Calculated properties

| Compound | Space group | Theory | Result |
|---|---|---|---|
| Cu3Ge | I4/mmm | r²SCAN | unit cell volume (8 atoms) 98.91 Å³ |
| MgZrIrGa | F-43m | DFT-LDA | unit cell volume 251.7 Å³; number of formula units Z 4 |
| PbBF4I | F-43m | revPBE | unit cell volume (Z = 4) 536.2 Å³ |
| Al2GeVO6 | R-3 | r²SCAN | unit cell volume (hexagonal axes) 558.6 Å³; number of atoms in the cell 60; volume per atom 9.310 Å³ |
| Heusler Ni2TiGa | Fm-3m | GGA-PBEsol | unit cell volume 196.5 Å³; number of formula units Z 4; volume per atom 12.28 Å³ |
| AgZnGaAs2 | P2/m | DFT-LDA | unit cell volume 93.55 Å³; number of formula units Z 1 |
| HfAl4C4 | P-3m1 | r2SCANh | unit cell volume (9 atoms) 104.8 Å³ |
| Ta5Hf4Ni | P4/mmm | GGA-PBEsol | unit cell volume 184.1 Å³; number of formula units Z 1 |
| VTcCl6 | P-1 | r2SCAN+U+rVV10 | unit cell volume (Z = 2) 368.5 Å³ |
| AgHg2InSe4 | Cm | r2SCAN+rVV10 | unit cell volume (Z = 2) 450.4 Å³ |
| Ag3BiTe4 | C2/m | r²SCAN | unit cell volume (Z = 2) 446.6 Å³ |
| NbN | Fm-3m | MACE-MPA-0 (machine-learned potential) | unit cell volume (Z = 4) 88.15 Å³ |